At the r2SCAN+U level, RbCoAsF6 in P1 shows an energy above the convex hull of 114 meV atom⁻¹ and a density of 3.47 g/cm³.